Calculated properties

Cu3SbSe3 [Pnma], F on Se's site, site 8d at 0.16 0.06 0.84 by HSE06 -> transition level above valence band (+1/-1) 0.81 eV, transition level below conduction band (+1/-1) 0.51 eV
TiMoRe$_{2}$ [Fm$\bar{3}$m, cubic] by PBEsol -> energy of formation -0.3 eV/atom
PrPt$_{2}$(111) deposited on Pd(111) by r²SCAN+rVV10 -> work of separation 3.84 J/m², shortest distance across 2.52 Å, contact potential -1.73 eV
BaCa$_{2}$As$_{2}$ [P$\bar{3}$m1, trigonal] by EV93 -> calculated band gap 1.8 eV
BaMg$_{6}$Ga$_{2}$ [P4/mmm, tetragonal] by r2SCAN -> bulk modulus 40 GPa
La$_{2}$AgAl$_{6}$Si$_{4}$ [R$\bar{3}$m, rhombohedral] by r2SCAN -> shear modulus 46.5 GPa, Young's modulus 117 GPa, Poisson ratio 0.26, density 4.01 g/cm³, hydrostatic bulk modulus 81.8 GPa, universal anisotropy index 0.40
Cu2ZnSn0.375Ge0.625S4 [Pmn21], random alloy by HSE06 -> gaps to the conduction edge at other points (near k = (0, 0, 0.34)) 1.94 eV
AlC$_{2}$ [P6/mmm, hexagonal], in the AlB$_{2}$ lattice by HISS (remark: doubtful: the k-mesh, or the interpolation on it, may be too coarse) -> density of states within about 0.2 eV of the Fermi level 0.342 states/eV per atom
stannite-type Cu$_{2}$HgGeS$_{4}$ by r²SCAN+SOC (remark: The undoped crystal's own electrons and holes change the coefficient by 10 μV/K or more up to 10¹⁹ per cm³ at 600 K and up to 10²⁰ at 900 K, and the second set's often at heavier doping and lower temperature too. Those values, of which some even have their sign reversed, hang on the gap, and on giving electrons and holes the same relaxation time. r2SCAN usually makes a gap too narrow. HSE06 gives these bands a gap of 1.09 eV) -> undoped Seebeck coefficient with scattering by density of states (300 K) -460 μV/K, undoped Seebeck coefficient with scattering by density of states (600 K) -211 μV/K, undoped Seebeck coefficient with scattering by density of states (900 K) -136 μV/K
CaFeAmO$_{4}$ [Cmc2$_{1}$, orthorhombic] by r²SCAN+U -> energy above hull 76 meV/atom, density 7.46 g/cm³, formation energy with spin-orbit coupling -2.714 eV/atom
CaY [R-3m] by r2SCAN -> interband ε2 (3 eV) 4.8, interband ε2 (5 eV) 2.9
Ho$_{3}$Ag$_{3}$Ga$_{8}$ [Immm, orthorhombic] by r2SCAN -> colour CIELAB (L*) 82, colour CIELAB (a*) 1, colour CIELAB (b*) 1, colour CIELAB (C*) 1
NbRu(101)/AgAlO$_{2}$(10$\bar{1}$0) interface by r²SCAN+rVV10 with HSE06 band edges (remark: this method failed a lab check: a barrier's change between two metals on one substrate) -> electron barrier 1.02 eV, hole barrier 1.86 eV
FeGa2Se4 [P-42m], at 600 K by r2SCAN -> median free path (heat carriers) 47 nm, median speed (heat carriers) 2.1 km/s, median lifetime (heat carriers) 22 ps
monoclinic potassium hexabromotellurate [P2$_{1}$/c, monoclinic] by r²SCAN+rVV10 -> rms displacement at 298 K (K, a) 0.229 Å, rms displacement at 298 K (K, b) 0.216 Å, rms displacement at 298 K (K, c) 0.215 Å, rms displacement at 298 K (Te, a) 0.159 Å, rms displacement at 298 K (Te, b) 0.157 Å, rms displacement at 298 K (Te, c) 0.148 Å
orthorhombic silicon disulfide, S vacancy, growth conditions most conducive to defect formation by r²SCAN+rVV10 with HSE06 band edges (remark: further charges may be stable) -> formation energy with Fermi level at valence band top (charge +2) 1.89 eV, formation energy with Fermi level at valence band top (charge +1) 1.88 eV, formation energy with Fermi level at valence band top (charge 0) 1.61 eV, formation energy with Fermi level at valence band top (charge -1) 5.09 eV, formation energy with Fermi level at valence band top (charge -2) 9.34 eV
Ba$_{2}$AgO$_{2}$F [R$\bar{3}$m, rhombohedral] by HSE06 -> electronic permittivity 3.22, refractive index 1.80, birefringence 0.066, reflectance below the gap 0.081, electronic polarisability 13.8 Å³ per formula unit
SrWN$_{3}$ [P1, triclinic] by r2SCAN -> volume 14 Å³/atom
Ca$_{3}$BiBr$_{3}$ [Pm$\bar{3}$m, cubic] by r²SCAN+rVV10 -> distance to the next valence band 0.00 eV
SrSn(PO$_{4}$)$_{2}$ (100) [C2/c, monoclinic], terminated by a half-occupied layer of Sr, with O beneath by r2SCAN -> outer atoms move out from slab middle (Sr) -0.38 Å
Pd$_{5}$Ga$_{2}$Al [Pbam, orthorhombic] by r2SCAN -> reflectance (450 nm) 52 %, reflectance (550 nm) 58 %, reflectance (633 nm) 62 %, reflectance (650 nm) 63 %
Pb$_{3}$ZnS$_{4}$ [P4/mmm, tetragonal], in the Pb$_{3}$CdS$_{4}$ lattice by MS-B86bl -> calculated smallest direct gap 0.612 eV
Pb$_{3}$Bi$_{2}$Se$_{6}$ [R$\bar{3}$m, rhombohedral] by rVV10 (remark: without LO-TO splitting) -> top optical phonon 159 cm-1
tsumoite (bismuth monotelluride), Te 3d level, reference: NiTe2, in space group 164 by r2SCAN -> binding energy from the Fermi level 572.76 eV, binding energy shift 0.14 eV, initial state part of the shift -0.25 eV, screening part of the shift 0.39 eV